DFT results

Compound  Symmetry  Theory  Result
Hf2Pd9Bi  No. 123  r²SCAN  ΔE_hull 5 meV atom⁻¹; cohesive energy of the solid 4.99 eV per atom; DOS at the Fermi level 0.28 per eV per atom; bare Sommerfeld coefficient 8.0 mJ/(mol K²); density ρ 12.95 g/cc; formation energy per atom including spin-orbit coupling -0.650 eV per atom
La2Pt3InSi4  No. 115  r²SCAN  ΔE_hull 20 meV atom⁻¹; cohesive energy of the solid 5.63 eV per atom; DOS at the Fermi level 0.31 per eV per atom; bare Sommerfeld coefficient 7.2 mJ/(mol K²); density ρ 9.50 g/cc; formation energy per atom including spin-orbit coupling -1.022 eV per atom
Au5Zn3In  No. 193  r²SCAN  ΔE_hull 85 meV atom⁻¹; cohesive energy of the solid 2.80 eV per atom; DOS at the Fermi level 0.20 per eV per atom; bare Sommerfeld coefficient 4.32 mJ/(mol K²); density ρ 14.09 g/cc; formation energy per atom including spin-orbit coupling -0.143 eV per atom
Pa2IrS6  No. 14  r²SCAN  ΔE_hull 0.0 meV atom⁻¹; cohesive energy of the solid 5.65 eV per atom; DOS at the Fermi level 0.28 per eV per atom; bare Sommerfeld coefficient 5.94 mJ/(mol K²); density ρ 7.67 g/cc; formation energy per atom including spin-orbit coupling -1.483 eV per atom
Ti4PtBi2  No. 140  r²SCAN  ΔE_hull 7 meV atom⁻¹; cohesive energy of the solid 4.62 eV per atom; DOS at the Fermi level 0.54 per eV per atom; bare Sommerfeld coefficient 8.96 mJ/(mol K²); density ρ 9.25 g/cc; formation energy per atom including spin-orbit coupling -0.456 eV per atom
BaLaCu2Sb2  No. 164  r2SCAN+rVV10  ΔE_hull 51 meV atom⁻¹; cohesive energy of the solid 4.26 eV per atom; DOS at the Fermi level 0.50 per eV per atom; bare Sommerfeld coefficient 7.02 mJ/(mol K²); density ρ 6.74 g/cc; formation energy per atom including spin-orbit coupling -0.874 eV per atom
CeRhGa  Pnma  r²SCAN  ΔE_hull 25 meV atom⁻¹; cohesive energy of the solid 4.95 eV per atom; DOS at the Fermi level 1.29 per eV per atom; bare Sommerfeld coefficient 9.15 mJ/(mol K²); density ρ 8.71 g/cc
La12Ru6In  Im-3  r²SCAN  ΔE_hull 73 meV atom⁻¹; cohesive energy of the solid 4.88 eV per atom; DOS at the Fermi level 0.95 per eV per atom; bare Sommerfeld coefficient 42.6 mJ/(mol K²); density ρ 7.20 g/cc